Simulation summary

We ran r²SCAN + spin-orbit coupling on half-Heusler HfIrBi (remark: The undoped crystal's own electrons and holes change the coefficient by 10 μV/K or more up to 10¹⁹ per cm³ at 300 K, up to 10²⁰ at 600 K and up to 10²⁰ at 900 K, and the second set's often at heavier doping and lower temperature too. Those values, of which some even have their sign reversed, hang on the gap, and on giving electrons and holes the same relaxation time. HSE06 gives these bands no gap) and found that its undoped Seebeck coefficient with scattering by density of states (300 K) is -83 μV/K, its undoped Seebeck coefficient with scattering by density of states (600 K) is -75 μV/K and its undoped Seebeck coefficient with scattering by density of states (900 K) is -69 μV/K.

We ran r²SCAN + spin-orbit coupling on ordered Mg<sub>0.25</sub>Cd<sub>0.75</sub>O (No. 215) (remark: The undoped crystal's own electrons and holes change the coefficient by 10 μV/K or more up to 10¹⁸ per cm³ at 600 K and up to 10¹⁹ at 900 K, and the second set's often at heavier doping and lower temperature too. Those values, of which some even have their sign reversed, hang on the gap, and on giving electrons and holes the same relaxation time. r2SCAN usually makes a gap too narrow. HSE06 gives these bands a gap of 1.83 eV) and found that its undoped Seebeck coefficient with scattering by density of states (600 K) is -611 μV/K and its undoped Seebeck coefficient with scattering by density of states (900 K) is -377 μV/K.

We ran r²SCAN + spin-orbit coupling on MgHgSeS (R3m) (remark: The undoped crystal's own electrons and holes change the coefficient by 10 μV/K or more up to 10¹⁸ per cm³ at 900 K, and the second set's often at heavier doping and lower temperature too. Those values hang on the gap, and on giving electrons and holes the same relaxation time. r2SCAN usually makes a gap too narrow. HSE06 gives these bands a gap of 1.12 eV) and found that its undoped Seebeck coefficient with scattering by density of states (600 K) is -586 μV/K and its undoped Seebeck coefficient with scattering by density of states (900 K) is -386 μV/K.

We ran r²SCAN + spin-orbit coupling on Cu<sub>2</sub>HgSiS<sub>4</sub> (No. 121) (remark: The undoped crystal's own electrons and holes change the coefficient by 10 μV/K or more up to 10¹⁸ per cm³ at 600 K and up to 10¹⁹ at 900 K, and the second set's often at heavier doping and lower temperature too. Those values, of which some even have their sign reversed, hang on the gap, and on giving electrons and holes the same relaxation time. r2SCAN usually makes a gap too narrow. HSE06 gives these bands a gap of 1.56 eV) and found that its undoped Seebeck coefficient with scattering by density of states (600 K) is -537 μV/K and its undoped Seebeck coefficient with scattering by density of states (900 K) is -340 μV/K.

We ran r²SCAN + spin-orbit coupling on Rb<sub>2</sub>P<sub>3</sub> (No. 69) (remark: The undoped crystal's own electrons and holes change the coefficient by 10 μV/K or more up to 10¹⁸ per cm³ at 900 K, and the second set's often at heavier doping and lower temperature too. Those values hang on the gap, and on giving electrons and holes the same relaxation time. r2SCAN usually makes a gap too narrow. HSE06 gives these bands a gap of 1.35 eV) and found that its undoped Seebeck coefficient with scattering by density of states (600 K) is -280 μV/K and its undoped Seebeck coefficient with scattering by density of states (900 K) is -152 μV/K.

When stannite-type Cu<sub>2</sub>HgGeS<sub>4</sub> is calculated with HSE06 + spin-orbit coupling, the undoped Seebeck coefficient with scattering by density of states (600 K) is -913 μV/K and the undoped Seebeck coefficient with scattering by density of states (900 K) is -603 μV/K.

We ran r²SCAN + spin-orbit coupling on Ca<sub>3</sub>Al<sub>2</sub>As<sub>4</sub> (No. 15) and found that its undoped Seebeck coefficient with scattering by density of states (900 K) is 706 μV/K.

We ran HSE06 + spin-orbit coupling on In<sub>2</sub>SnTe (No. 122) and found that its undoped Seebeck coefficient with scattering by density of states (300 K) is -251 μV/K, its undoped Seebeck coefficient with scattering by density of states (600 K) is -112 μV/K and its undoped Seebeck coefficient with scattering by density of states (900 K) is -77 μV/K.

We ran HSE06 + spin-orbit coupling on CdZnSi2As4 (I-4) and found that its undoped Seebeck coefficient with scattering by density of states (900 K) is -816 μV/K.

When L12 HoAl<sub>3</sub> is calculated with DFT-HSE06, the undoped Seebeck coefficient with scattering by density of states (300 K) is 3 μV/K, the undoped Seebeck coefficient with scattering by density of states (600 K) is 3 μV/K and the undoped Seebeck coefficient with scattering by density of states (900 K) is 3 μV/K.

When InSiS<sub>3</sub> (No. 162) is calculated with r²SCAN + spin-orbit coupling, the undoped Seebeck coefficient with scattering by density of states (900 K) is -896 μV/K.

When copper vanadium selenide (No. 215) is calculated with r²SCAN + spin-orbit coupling (remark: The undoped crystal's own electrons and holes change the coefficient by 10 μV/K or more up to 10¹⁸ per cm³ at 900 K, and the second set's often at heavier doping and lower temperature too. Those values hang on the gap, and on giving electrons and holes the same relaxation time. r2SCAN usually makes a gap too narrow. HSE06 gives these bands a gap of 1.69 eV), the undoped Seebeck coefficient with scattering by density of states (600 K) is 773 μV/K and the undoped Seebeck coefficient with scattering by density of states (900 K) is 542 μV/K.